Computed values

| Compound | Space group | Theory | Remark | Result |
|---|---|---|---|---|
| ABW-type AlCsO4Si | - | DFT (r2SCAN) | - | EFG tensor eigenvalue V_zz for Cs 3.12 ×10²¹ V/m²; asymmetry parameter η of the Cs EFG tensor 0.54; magnitude of e²qQ/h at the Cs site 0.259 MHz; highest nuclear quadrupole resonance frequency of cesium 0.054 MHz; EFG tensor eigenvalue V_zz for Al 0.22 ×10²¹ V/m²; asymmetry parameter η of the Al EFG tensor 0.37 |
| CuO6Sr2U | C2/m, monoclinic | r²SCAN shifted to the HSE06 gap | - | direct absorption onset at α = 1 μm⁻¹ 3.29 eV; calculated energy difference ΔE (absorption onset minus band gap) 0.04 eV; direct absorption onset at α = 10 μm⁻¹ 3.41 eV; optical absorption coefficient for vertical transitions at a wavelength of 589 nm 0.00 per μm; ideal PCE at 0.5 μm absorber thickness (direct transitions only) 2.3 % |
| TiSi(110) on a CdZnTe2(112) [zincblende (110)] substrate | - | r²SCAN+rVV10 | this method failed a lab check: work of separation | work of interfacial separation 0.91 J m⁻² |
| Nb2V3Ru3 | Cmmm | PET-OMat-S (machine-learned potential) | - | formation energy -0.22 eV/atom |